First-principles data

compound	symmetry	theory	result
CrSn₃V₁₂	Pmmm	r2SCAN meta-GGA	conventional cell volume 235.0 Å³; number of formula units Z 1
Br₅RbTl₄	P4/mmm	rev-vdW-DF2	conventional cell volume 638.4 Å³; number of atoms in the cell 20
ScZnAlO4	R3m	SevenNet-0 (machine-learned potential)	conventional cell volume (hexagonal axes, Z = 3) 234.1 Å³
CuTe₄Tl	P2₁2₁2₁	r²SCAN+rVV10	conventional cell volume (Z = 4) 739.7 Å³
W2PtS4Se2	Cm	PBE+D3(BJ)	conventional cell volume (Z = 2) 346.7 Å³
HfO₂	C2/m	GGA-PBE	conventional cell volume 351.6 Å³; number of atoms in the cell 24
bcc Cr	-	GGA-PBEsol	conventional cell volume 22.35 Å³; number of atoms in the cell 2
CoHf₂Ni₃Si₄	C222	GGA-PBE	conventional cell volume 271.6 Å³; number of atoms in the cell 20
Hf₂RhTa₂	I4/mmm	r2SCAN meta-GGA	conventional cell volume 183.1 Å³; number of atoms in the cell 10
BaBrO₂Tl	Cmcm	HSE06 hybrid DFT	conventional cell volume (Z = 4) 427.0 Å³
KPS₃	Immm	vdW-DF3-opt1	conventional cell volume 487.4 Å³; number of atoms in the cell 20
Se₂Zr	R3̄m	r²SCAN+D3(BJ)-ATM	conventional cell volume (hexagonal axes) 238.3 Å³; number of atoms in the cell 9